Computed values

r²SCAN+rVV10 shifted to the HSE06 gap gives C$_{4}$H$_{2}$N$_{2}$NiO$_{5}$S [P2$_{1}$, No. 4] a long-wavelength limit of the optical refractive index n$_{∞}$ of 1.86, an ε$_{inf}$ of 3.47, an index of refraction at 589 nm of 1.91, a long-wavelength birefringence of 0.159, a birefringence Δn at 589 nm of 0.172 and a constringence of 22.
r²SCAN gives HfScAs$_{2}$ [I4$_{1}$/amd, No. 141] an ε$_{2}$^inter(3 eV) of 11 and an ε$_{2}$^inter(5 eV) of 11.